Calculations on the Ca-Rh-Cu compound Ca<sub>6</sub>RhCu<sub>2</sub> (space group P2<sub>1</sub>/c) with DFT-r2SCAN yield a calculated E<sub>gap</sub> of 0.00 eV. Calculations on the Zn<sub>i</sub> defect in calcium molybdenum oxide Ca<sub>3</sub>MoO<sub>6</sub> (space group R-3) with the study of a defect (r2SCAN, against HSE06's band edges) yield a ΔE<sub>f</sub> of the defect at midgap under optimal growth conditions for its formation of -0.62 eV and an interstitial formation energy at mid-gap (elemental reference) of -0.62 eV.